Calculated properties

* Co3Te2Se2 [C2/m, no. 12]: DFT (r2SCAN) unit cell volume 261.4 Å³, number of formula units Z 2
* GaTlSeTe [R3m, no. 160]: MACE-MPA-0+D3(BJ) (machine-learned potential) unit cell volume (hexagonal axes) 359.0 Å³, number of atoms in the cell 12
* Zn4AuPt2 [Cmmm, no. 65]: DFT (r2SCAN) unit cell volume (14 atoms) 221.5 Å³
* AgAsO3 [R-3, no. 148]: DFT (r2SCAN) unit cell volume (hexagonal axes, Z = 6) 357.6 Å³
* SnGe2 [P-6m2, no. 187]: PET-MAD-S 1.6 (machine-learned potential) unit cell volume (12 atoms) 325.7 Å³
* Sc6Ge2PS3 [C2/m, no. 12]: DFT (r2SCAN) unit cell volume (24 atoms) 458.4 Å³
* IrRhMoW [Pmmm, no. 47]: DFT (r2SCAN) unit cell volume 58.72 Å³, number of formula units Z 1
* Al7InN5AsP2 [Pm, no. 6]: DFT-PBEsol unit cell volume 231.1 Å³, number of atoms in the cell 16, volume per atom 14.44 Å³